DFT results

| compound | space group | functional | ⟨V_Bader⟩(Li) [Å^3] | ⟨V_Bader⟩(Zn) [Å^3] | ⟨V_Bader⟩(Re) [Å^3] | ⟨V_Bader⟩(O) [Å^3] |
|---|---|---|---|---|---|---|
| Li4ZnReO6 | C2 | r2SCAN | 2.9 | 8.4 | 9.2 | 13.2 |